Calculated properties

compound & space group & system & functional & result & experimental value \\
\hline
CeCs$_2$Cl$_4$F$_2$ & C2/m & - & r2SCAN+rVV10 shifted to the HSE06 gap & refractive index at 589 nm (at 49° from c) 1.66; refractive index at 589 nm (at 39° from a) 1.78; refractive index at 589 nm (along b) 1.80 & - \\
MgGa2O4 & Imma & interstitial H & r2SCAN, against HSE06's band edges & defect's donor level, below the conduction-band bottom 0.33 eV; defect's deepest level, from the nearer band edge 0.33 eV; defect's acceptor level, above the valence-band top 4.27 eV; formation energy of interstitial H⁺ at the valence-band top, from H2 gas -2.16 eV & - \\
monoclinic Rb$_5$AuH$_4$ & C2/m & - & HSE06 & calculated band gap 3.19 eV & - \\
monoclinic C$_5$H$_4$O$_2$N$_2$ & P2$_1$ & - & HSE06 & calculated least direct gap 4.33 eV; calculated band gap with spin-orbit coupling 4.32 eV & - \\
tetragonal NpB$_4$ & P4/mbm & - & r2SCAN & states at the Fermi level per eV per atom of its element (Np 6d) 0.18; states at the Fermi level per eV per atom of its element (Np 5f) 0.58; states at the Fermi level per eV per atom of its element (B 2p) 0.062 & - \\
orthorhombic KGeON & Pca2$_1$ & - & r2SCAN & rms displacement at 298 K (O, a) 0.119 Å; rms displacement at 298 K (O, b) 0.081 Å; rms displacement at 298 K (O, c) 0.098 Å; rms displacement at 298 K (N, a) 0.073 Å; rms displacement at 298 K (N, b) 0.103 Å; rms displacement at 298 K (N, c) 0.068 Å & - \\
rhombohedral MgSn(SO$_4$)$_3$ & R3c & - & r2SCAN & field gradient Vzz (S) -4.07 ×10²¹ V/m²; field gradient's asymmetry (S) 0.45; quadrupole coupling size (S) 6.83 MHz; highest NQR line (S) 3.53 MHz & - \\
monoclinic Zn$_6$SSe$_2$Te$_3$ & Pm & - & LDA & volume 24.3 Å³ per atom & - \\
chalcopyrite CuGaS$_2$ & - & - & r2SCAN & strongest infrared line 327 cm-1; strongest infrared line's intensity 344 km/mol; total infrared intensity 946 km/mol; highest polar longitudinal frequency 390 cm-1 & - \\
orthorhombic SnO & Pmn2$_1$ & - & HSE06, with r2SCAN's spin-orbit correction & calculated band gap in the cell 2.00 eV & SnO (P4/nmm): band gap = 0.7 eV (indirect, optical absorption) \\
orthorhombic Ba$_3$Al$_2$P$_4$ & Pnma & interstitial hydrogen & r2SCAN+rVV10, against HSE06's band edges & defect's deepest level, from the nearer band edge 0.60 eV; defect's donor level, below the conduction-band bottom 0.60 eV; defect's acceptor level, above the valence-band top 1.40 eV; formation energy of interstitial H⁺ at the valence-band top -0.05 eV & - \\
BaMgZnS3 & Cmcm & - & r2SCAN & quadrupole coupling size (Mg) 0.971 MHz; highest NQR line (Mg) 0.259 MHz; field gradient Vzz (Zn) -3.56 ×10²¹ V/m²; field gradient's asymmetry (Zn) 0.34; quadrupole coupling size (Zn) 10.5 MHz; highest NQR line (Zn) 3.08 MHz & - \\